r²SCAN+U shifted to the HSE06 gap run on triclinic Sr13Mn8O30 (P-1, No. 2) finished: calculated onset above band gap = 0.10 eV, onset of direct absorption at 10 per μm = 1.74 eV, direct absorption at 589 nm = 11 per μm, efficiency of an ideal solar cell 0.5 μm thick by direct absorption = 29.0 %
r²SCAN+rVV10 shifted to the HSE06 gap run on orthorhombic CsMgCd3As3 (Pmm2, No. 25) finished: calculated onset above band gap = 0.08 eV, onset of direct absorption at 10 per μm = 2.09 eV, direct absorption at 589 nm = 10 per μm, efficiency of an ideal solar cell 0.5 μm thick by direct absorption = 30.2 %
r²SCAN+rVV10 shifted to the HSE06 gap run on orthorhombic NaSr2BiS4 (Imma, No. 74) finished: calculated onset above band gap = 0.17 eV, onset of direct absorption at 10 per μm = 3.52 eV, direct absorption at 589 nm = 0.00 per μm, efficiency of an ideal solar cell 0.5 μm thick by direct absorption = 6.8 %
r²SCAN shifted to the HSE06 gap run on orthorhombic NaBeVS3 (Cmcm, No. 63) finished: calculated onset above band gap = 0.00 eV, onset of direct absorption at 10 per μm = 1.84 eV, efficiency of an ideal solar cell 0.5 μm thick by direct absorption = 26.9 %
r²SCAN+U+rVV10 shifted to the HSE06 gap run on monoclinic CsTiSnBr6 (C2, No. 5) finished: calculated onset above band gap = 0.01 eV, onset of direct absorption at 10 per μm = 3.50 eV, direct absorption at 589 nm = 0.00 per μm, efficiency of an ideal solar cell 0.5 μm thick by direct absorption = 11.4 %
r²SCAN shifted to the HSE06 gap run on monoclinic Sr2BiGaO6 (P21/c, No. 14) finished: calculated onset above band gap = 0.45 eV, onset of direct absorption at 10 per μm = 2.63 eV, direct absorption at 589 nm = 0.0091 per μm, efficiency of an ideal solar cell 0.5 μm thick by direct absorption = 11.4 %
r²SCAN shifted to the HSE06 gap run on NaFeN (P21/c) finished: calculated onset above band gap = 0.21 eV, onset of direct absorption at 10 per μm = 2.54 eV, direct absorption at 589 nm = 0.00 per μm, efficiency of an ideal solar cell 0.5 μm thick by direct absorption = 11.6 %
r²SCAN+rVV10 shifted to the HSE06 gap run on orthorhombic CuGaTeSe (I212121, No. 24) finished: calculated onset above band gap = 0.04 eV, onset of direct absorption at 10 per μm = 2.29 eV, direct absorption at 589 nm = 6.9 per μm, efficiency of an ideal solar cell 0.5 μm thick by direct absorption = 31.3 %
r²SCAN+rVV10 shifted to the HSE06 gap run on In5Se5Cl (P21/m) finished: calculated onset above band gap = 0.21 eV, onset of direct absorption at 10 per μm = 2.49 eV, direct absorption at 589 nm = 3.2 per μm, efficiency of an ideal solar cell 0.5 μm thick by direct absorption = 24.6 %
r²SCAN shifted to the HSE06 gap run on monoclinic CrAmOS2 (C2/m, No. 12) finished: calculated onset above band gap = 0.31 eV, direct absorption at 589 nm = 29 per μm, efficiency of an ideal solar cell 0.5 μm thick by direct absorption = 23.3 %
r²SCAN+U shifted to the HSE06 gap run on triclinic trivanadium pentoxide (P-1, No. 2) finished: calculated onset above band gap = 0.10 eV, onset of direct absorption at 10 per μm = 2.02 eV, direct absorption at 589 nm = 13 per μm, efficiency of an ideal solar cell 0.5 μm thick by direct absorption = 23.6 %
r²SCAN+U shifted to the HSE06 gap run on monoclinic K2SrV3F12 (C2/m, No. 12) finished: calculated onset above band gap = 0.01 eV, onset of direct absorption at 10 per μm = 0.96 eV, direct absorption at 589 nm = 0.00 per μm, efficiency of an ideal solar cell 0.5 μm thick by direct absorption = 14.2 %
r²SCAN+rVV10 shifted to the HSE06 gap run on triclinic C16H14N2O5 (P-1, No. 2) finished: calculated onset above band gap = 0.04 eV, onset of direct absorption at 10 per μm = 1.91 eV, efficiency of an ideal solar cell 0.5 μm thick by direct absorption = 25.9 %
r²SCAN shifted to the HSE06 gap run on triclinic Cu2InAlSeS3 (P1, No. 1) finished: calculated onset above band gap = 0.08 eV, onset of direct absorption at 10 per μm = 2.97 eV, direct absorption at 589 nm = 3.1 per μm, efficiency of an ideal solar cell 0.5 μm thick by direct absorption = 22.9 %
r²SCAN+rVV10 shifted to the HSE06 gap run on tetragonal Cs2K5O2Cl3 (I4/mmm, No. 139) finished: calculated onset above band gap = 0.14 eV, onset of direct absorption at 10 per μm = 5.62 eV, direct absorption at 589 nm = 0.00 per μm, efficiency of an ideal solar cell 0.5 μm thick by direct absorption = 9.1 %
r²SCAN shifted to the HSE06 gap run on trigonal Ba3SrP2N6 (P-3m1, No. 164) finished: calculated onset above band gap = 1.69 eV, onset of direct absorption at 10 per μm = 4.53 eV, direct absorption at 589 nm = 0.00 per μm, efficiency of an ideal solar cell 0.5 μm thick by direct absorption = 1.3 %
r²SCAN+U shifted to the HSE06 gap run on Nd5Co2O12 (P1) (remark: 4f levels left out) finished: calculated onset above band gap = 0.01 eV, onset of direct absorption at 10 per μm = 2.03 eV, direct absorption at 589 nm = 17 per μm, efficiency of an ideal solar cell 0.5 μm thick by direct absorption = 24.9 %
r²SCAN shifted to the HSE06 gap run on monoclinic Ag2IrF7 (C2/c, No. 15) finished: calculated onset above band gap = 0.03 eV, direct absorption at 589 nm = 0.00 per μm, efficiency of an ideal solar cell 0.5 μm thick by direct absorption = 10.8 %
r²SCAN+rVV10 shifted to the HSE06 gap run on chalcopyrite lithium gallium telluride finished: calculated onset above band gap = 0.25 eV, onset of direct absorption at 10 per μm = 2.97 eV, direct absorption at 589 nm = 0.00 per μm, efficiency of an ideal solar cell 0.5 μm thick by direct absorption = 7.6 %
r²SCAN+U shifted to the HSE06 gap run on Rb2NaUCl8 (P2/m) finished: calculated onset above band gap = 0.08 eV, onset of direct absorption at 10 per μm = 4.03 eV, direct absorption at 589 nm = 0.00 per μm, efficiency of an ideal solar cell 0.5 μm thick by direct absorption = 10.5 %
r²SCAN shifted to the HSE06 gap run on monoclinic Sr2Ca3P4 (P21/c, No. 14) finished: calculated onset above band gap = 0.25 eV, onset of direct absorption at 10 per μm = 2.70 eV, direct absorption at 589 nm = 3.5 per μm, efficiency of an ideal solar cell 0.5 μm thick by direct absorption = 23.4 %
r²SCAN+U shifted to the HSE06 gap run on monoclinic Fe2Nb2O7 (C2/m, No. 12) finished: calculated onset above band gap = 0.21 eV, onset of direct absorption at 10 per μm = 4.18 eV, direct absorption at 589 nm = 0.00 per μm, efficiency of an ideal solar cell 0.5 μm thick by direct absorption = 7.7 %
r²SCAN+rVV10 shifted to the HSE06 gap run on K3In2As3 (Cmce) finished: calculated onset above band gap = 0.15 eV, onset of direct absorption at 10 per μm = 2.16 eV, direct absorption at 589 nm = 9.6 per μm, efficiency of an ideal solar cell 0.5 μm thick by direct absorption = 28.2 %
r²SCAN+rVV10 shifted to the HSE06 gap run on tetragonal Fr2AgCl4 (P4/mmm, No. 123) finished: calculated onset above band gap = 0.02 eV, onset of direct absorption at 10 per μm = 1.73 eV, direct absorption at 589 nm = 0.00 per μm, efficiency of an ideal solar cell 0.5 μm thick by direct absorption = 6.9 %